Computed values

When InAlO3 in #160 (under biaxial strain of +1.2% in the (0001) plane) is calculated with DFT (PBEsol), the lattice constant a is 3.281 Å, the lattice constant c is 17.75 Å, the density is 5.711 g/cm³, the mean distance to the nearest neighbour is 1.941 Å, the shortest distance from In to its first shell of neighbours is 2.166 Å and the longest distance from In to its first shell of neighbours is 2.191 Å.

When YNi2Si2 in #139 is calculated with r²SCAN, for the best-conducting or the mean polarisation (remark: above a zero of ε1 at 2.81 eV that is too damped to count), the energy of the lowest plasmon for the best-conducting or the mean polarisation is 17.14 eV.